{"compound": "Nb₂Ta₂AlGa", "space_group": "P-6m2", "system": "1 + 1 superlattice", "method": "PBEsol+DMFT", "electronic heat capacity coefficient γ [mJ/(mol K²)]": 11.742}
{"compound": "NiTeSe", "space_group": "P3m1", "method": "PBEsol+DMFT", "electronic heat capacity coefficient γ [mJ/(mol K²)]": 3.354}
{"compound": "Mg₂RhAu", "space_group": "Fm-3m", "method": "PBEsol+DMFT", "electronic heat capacity coefficient γ [mJ/(mol K²)]": 5.704}
{"compound": "Na₂ScTiS₄", "space_group": "P2/m", "method": "PBEsol+DMFT", "electronic heat capacity coefficient γ [mJ/(mol K²)]": 26.816}
{"compound": "RhPd", "space_group": "I4₁/amd", "system": "+1% uniaxial strain along [001]", "method": "PBEsol+DMFT", "electronic heat capacity coefficient γ [mJ/(mol K²)]": 10.650}
{"compound": "Ti₂NbAl₃", "space_group": "Cmmm", "method": "PBEsol+DMFT", "electronic heat capacity coefficient γ [mJ/(mol K²)]": 11.214}
{"compound": "SrVFeP2", "space_group": "I-4m2", "method": "PBEsol+DMFT", "electronic heat capacity coefficient γ [mJ/(mol K²)]": 24.225}
{"compound": "NbS2", "space_group": "R3m", "method": "PBEsol+DMFT", "electronic heat capacity coefficient γ [mJ/(mol K²)]": 5.118, "expt.": "NbS2 (2H, P63/mmc): Sommerfeld coefficient = 18 mJ/(mol K²) (approximate value)"}